## tetragonal Pd5ZnAs [P4/mmm]
DFT (r2SCAN) results
stiffness matrix element C11: 221 GPa
stiffness matrix element C12: 136 GPa
stiffness matrix element C13: 137 GPa
stiffness matrix element C33: 217 GPa
stiffness matrix element C44: 69.2 GPa
stiffness matrix element C66: 74.4 GPa

## tetragonal LaCu2SnSb [P4/nmm], (110) face, 6.6 Å slab
DFT (PBEsol) results
remark: doubtful: the cells may differ in a second way, such as a distortion that only some of them made, so their differences needn't come from the stated change
E_vac − EF: 4.1 eV

## hexagonal TaIrGa [P-62m]
PBEsol+SOC results
electron-phonon resistivity at 300 K: 55 μΩ-cm

## tetragonal TlCdBr2Cl [P4/mmm]
r²SCAN+rVV10 results
number of electrons in occupied 6s states per Tl atom: 2.0
occupied Tl 6s band center relative to the valence band maximum: -3.58 eV
number of electrons in occupied 6p states per Tl atom: 0.7
number of electrons in occupied 4d states per Cd atom: 10
occupied Cd 4d band center relative to the valence band maximum: -7.24 eV
number of electrons in occupied 4p states per Br atom: 5.6

## Ba2SeS [R-3m], F on S's site, in the growth that favours it most
r²SCAN+rVV10 with HSE06 band edges results
remark: further charges may be stable
midgap formation energy: -0.41 eV

## KGeO(PO4) [Pna21], K vacancy, site 4a at 0.11 0.19 0
r²SCAN with HSE06 band edges results
remark: further charges may be stable
N_unpaired (q = 0): 1
N_unpaired (q = -1): 0.00

## monoclinic ZrTi4Ir [C2/m]
DFT (r2SCAN) results
fractional change in magnetic moment per fractional change in volume: 3.18
K: 134 GPa

## K3AuH4 [Pmmn]
DFT (r2SCAN) results
ΔE_hull: 29 meV/atom
E_coh: 2.18 eV/atom
density: 3.58 g/cm^3
E_form (SOC): -0.277 eV/atom

## rhombohedral Pu7GeBr12 [R-3]
r²SCAN+U results
volume magnetization μ0M: 0.64 T
spin polarisation P(EF): 100 %

## cubic LuMg(110)/hexagonal GaN(11-20)
r²SCAN+rVV10 with HSE06 band edges results
remark: this method failed a lab check: a barrier's change between two metals on one substrate
n-SBH: 0.99 eV
p-SBH: 2.21 eV

## orthorhombic Sr3WN4 [Pmn2_1], H_i defect, growth conditions giving the lowest defect formation energy
r²SCAN with HSE06 band edges results
E_f(q = +1, EF = E_VBM): -0.71 eV
E_f(q = -1, EF = E_VBM): 2.62 eV

## trigonal LiAgPuBr6 [P-31c]
hybrid DFT (HSE06) results
theoretical Eg^dir: 1.58 eV